{"formula": "triclinic C₂H₄LiNaO₅", "sg": "P-1, No. 2", "xc": "r2SCAN+rVV10", "H–O nearest-neighbor distance [Å]": 0.97, "H–C nearest-neighbor distance [Å]": 1.10, "C–O nearest-neighbor distance [Å]": 1.24, "Li–O nearest-neighbor distance [Å]": 1.89, "Na–O nearest-neighbor distance [Å]": 2.32}
{"formula": "tetragonal Lu1 Na5 O16 W4", "sg": "I4₁/a, No. 88", "xc": "r²SCAN", "W–O nearest-neighbor distance [Å]": 1.76, "Na–O nearest-neighbor distance [Å]": 2.29, "Lu–O nearest-neighbor distance [Å]": 2.32}
{"formula": "monoclinic La3 N1 Sb3", "sg": "C2/m, No. 12", "xc": "r2SCAN+rVV10", "La–N nearest-neighbor distance [Å]": 2.29, "shortest Sb–Sb distance [Å]": 2.82, "La–Sb nearest-neighbor distance [Å]": 3.25}
{"formula": "monoclinic Ge1 La2 Pd1", "sg": "P2₁/m, No. 11", "xc": "r²SCAN", "Pd–Ge nearest-neighbor distance [Å]": 2.88, "La–Pd nearest-neighbor distance [Å]": 3.08}
{"formula": "rhombohedral Ag6 F12 Os1", "sg": "R-3, No. 148", "xc": "r²SCAN", "Os–F nearest-neighbor distance [Å]": 1.90, "Ag–F nearest-neighbor distance [Å]": 2.20}
{"formula": "tetragonal Br1 O3 Sc1 Sr2", "sg": "P4/nmm, No. 129", "xc": "r2SCAN+rVV10", "Sc–O nearest-neighbor distance [Å]": 1.97, "Sr–O nearest-neighbor distance [Å]": 2.39, "Sc–Br nearest-neighbor distance [Å]": 3.16}
{"formula": "tetragonal Pt1 Si1 Y1", "sg": "I4₁md, No. 109", "xc": "r²SCAN", "Pt–Si nearest-neighbor distance [Å]": 2.37, "Y–Pt nearest-neighbor distance [Å]": 3.11}
{"formula": "tetragonal Na1 Sn5", "sg": "P-42₁m, No. 113", "xc": "r²SCAN", "shortest Sn–Sn distance [Å]": 2.82, "Na–Sn nearest-neighbor distance [Å]": 3.09}